When the neutral point defect V_As (site 2 of 2) in As₄S₃SiY₈ [R-3m, no. 166] (32-site supercell) is calculated with r²SCAN, the mean radial shift ⟨Δr⟩ of the defect's first neighbours (negative if inward) is 0.032 angstrom and the maximum displacement of a host atom from its unrelaxed position is 0.046 angstrom. When the neutral point defect V_Pd (site 3 of 3) in InPd₅Sc₆ [C2/m, no. 12] (24-site supercell) is calculated with r²SCAN, the mean radial shift ⟨Δr⟩ of the defect's first neighbours (negative if inward) is 0.003 angstrom and the maximum displacement of a host atom from its unrelaxed position is 0.097 angstrom.